Y2RuSn2 [C2/m] | DFT (r2SCAN) | ΔE_f: -0.70 eV per atom